InScGd2O (#123) | SevenNet-l3i5 (machine-learned potential) (remark: not the ground state) | unit cell volume 107.0 Å³ | number of atoms in the cell 5